{"compound": "tetragonal Ba3FeSbO7", "space_group": "I4mm", "method": "r²SCAN+U", "volume of the conventional unit cell (24 atoms) [Å³]": 362.6}